Simulation summary

SevenNet-0+D3(BJ) (machine-learned potential) predicts that triclinic Al3 As2 Ga1 P1 Sb1 [#1] has a longitudinal speed of sound in a polycrystal of 5.205 km/s, a transverse speed of sound in a polycrystal of 2.625 km/s and an elastic Debye temperature of 306.6 K.
r²SCAN+rVV10 gives the Cu<sub>3</sub>Au (111)/SiO<sub>2</sub> (0001) (quartz structure) interface (remark: this method failed a lab check: a work of adhesion's change between two substrates) a work of separation of 0.32 J/m², a work of adhesion (at most twice the metal's surface energy) of 0.32 J/m² and a contact angle of 143 degrees.
GW (G₀W₀@r²SCAN) predicts that Ba2Ta2O7 [Imma] has a calculated least direct gap of 5.21 eV, a quasiparticle weight at valence top of 0.76, a quasiparticle weight at conduction bottom of 0.80, a calculated band gap with spin-orbit coupling of 4.79 eV and a calculated least direct gap with spin-orbit coupling of 5.07 eV.
r²SCAN+U gives CaFePuO6 [P-31c] a sizes of spin moments (with spin-orbit coupling, Fe) of 3.96 μB, a sizes of spin moments (with spin-orbit coupling, Pu) of 1.16 μB and a net spin moment (with spin-orbit coupling) of 5.95 μB per formula unit.
r2SCAN gives orthorhombic Mg1 Np1 S5 Sr2 [#36] a hole mass (along a) of 3.9 m_e, a hole mass (along b) of 11 m_e and a hole mass (along c) of 15 m_e.
HSE06 gives O3-NaTiS2 [R-3m] a calculated band gap of 1.81 eV.
r²SCAN+U predicts that trigonal Ba1 Mn1 O6 W1 [#149] has a volume of 14.5 Å³/atom.
PET-OMat-S (machine-learned potential) predicts that monoclinic Co1 Ni1 Rh8 [#10] has a bulk modulus of 219 GPa.
r2SCAN predicts that tetragonal Hf2 Ru1 Zr1 [#123] has an electrons outside the atoms per formula unit of 0.08.
the study of a defect (r²SCAN, along one configuration coordinate) predicts that substitutional magnesium on the aluminum site in dmitryivanovite (CaAl<sub>2</sub>O<sub>4</sub>) has a width of the defect's emission band at half its height, at 300 K of 0.77 eV and a defect's Huang-Rhys factor of 21.8.
r²SCAN with HSE06 band edges predicts that RhTe on 3C-SiC(110) (remark: this method failed its lab check) has an electron barrier of 0.86 eV and a hole barrier of 1.36 eV.
r2SCAN gives tetragonal Al1 La2 Pd4 Si3 [#115] a unscreened plasma energy of free electrons of 4.20 eV, a least unscreened plasma energy over polarisations of 2.61 eV, a lowest plasmon of 14.32 eV, a plasmonic quality −ε1/ε2 at 633 nm of 0.14, a sunlight absorbed by an opaque piece of 40 % and a daylight through a 10 nm film of 35 %.